Simulation summary

## TaCoTe3 in bilayer form
r2SCAN+rVV10 results
perpendicular interlayer spring constant per unit area (k⊥): 48.7 GPa/nm
interlayer shear force constant per unit area: 21.6 GPa/nm
gap between the layers' outermost nuclei: 2.644 Å

## TaCoTe2 in bilayer form
r2SCAN+rVV10 results
perpendicular interlayer spring constant per unit area (k⊥): 61.6 GPa/nm
interlayer shear force constant per unit area: 14.2 GPa/nm
gap between the layers' outermost nuclei: 2.757 Å